cubic PdY (No. 221) by r2SCAN → E_hull 34 meV atom⁻¹, cohesive energy of the solid 5.00 eV per atom, DOS(EF) 0.56 per eV per atom, unrenormalized Sommerfeld coefficient γ0 2.66 mJ/(mol K²), ρ_calc 7.58 g/cm3
Z-phase CrTaN, (001) plane strained biaxially by +0.75% by PBEsol+DMFT → Sommerfeld coefficient γ 2.793 mJ/(mol K²)